With r2SCAN, we obtain for YPd3H (space group Pm-3m) a heat of formation of -0.70 eV atom⁻¹.

Calculations on cubic CePtSn (space group F4̄3m, cubic) with r2SCAN yield a D_calc of 10.05 g/cm³ and an E_coh per atom of 5.35 eV atom⁻¹.

Calculations on tetragonal In₂GaN₃ (space group I4/mmm, tetragonal) with PBEsol yield a D_calc of 8.158 g/cm³, an average nearest-neighbour interatomic distance of 2.170 angstrom, a unit-cell parameter a of 3.208 angstrom, a cell length c of 13.50 angstrom and an average In-site bond length (6 nearest neighbors) of 2.281 angstrom.

Calculations on MnNi6CuH2 (space group Fm-3m) (double counting: fixed, kelvin: 600) with PBEsol+DMFT at 600 K with a fixed double counting, paramagnetic yield a DMFT gap in the paramagnetic phase of 0.0 eV, a maximum persistent local moment μ_loc (one Cartesian component, paramagnetic DMFT) of 3.7 μ_B and a largest equal-time local moment along one axis in DMFT of 3.84 μ_B.